First-principles data

Crystal; Space group; System; Functional; Remark; Result
Au17Ba2; R-3m; -; DFT-r2SCAN; -; formation energy -0.31 eV per atom
Li2SrTa2O7; Cmcm; at 300 K; DFT-r2SCAN; -; "frequency below which heat is carried (50%) 76 cm-1; frequency below which heat is carried (90%) 304 cm-1"
RhCoRbCl6; C2; -; r2SCAN+U+rVV10; -; volume 27.0 Å³ per atom
L10 PtPd; -; -; DFT-r2SCAN; -; "Curie temperature 247 K; mean field temperature 313 K; Curie Weiss temperature 313 K; magnon bandwidth 724 meV"
CdZn2TeO6; R3; -; DFT-r2SCAN; without LO-TO splitting; highest zone-center phonon frequency 704 cm⁻¹
IrV3N; Cmcm; -; DFT-r2SCAN; -; "mean Bader basin volume (V) 9.5 Å³; mean Bader basin volume (Ir) 21.4 Å³; mean Bader basin volume (N) 9.4 Å³"
FrPtClF5; Cm; -; DFT-HSE06; doubtful: it relaxed to a cell whose proportions differ from the given one's by over 8%; calculated band gap 0.00 eV
W3La2Si4; P2_1/c; -; DFT-r2SCAN; -; "interband ε2 (0.5 eV) 69; interband ε2 (0.75 eV) 41; interband ε2 (1 eV) 34; interband ε2 (1.25 eV) 27; interband ε2 (1.5 eV) 22; interband ε2 (2 eV) 19"